Calculated properties

Formula	Space group	Functional	Result
rhombohedral In2GeO	R-3m	HSE06 hybrid DFT	unit cell volume (hexagonal axes, Z = 6) 463.5 Å³
NiPtAgCuAl4	Pmm2	SevenNet-l3i5 (machine-learned potential)	unit cell volume (8 atoms) 116.4 Å³; volume per atom 14.55 Å³